With r2SCAN, we obtain for BiVO4 (space group Pbcn) a hole Frohlich coupling of 3.69, a hole polaron binding of 160 meV, a hole polaron mass of 3.4 m_e and a mean longitudinal polar phonon of 41 meV. With r2SCAN, we obtain for SrCeO3 (space group Pnma) a hole Frohlich coupling of 5.46, a hole polaron binding of 365 meV and a mean longitudinal polar phonon of 61 meV.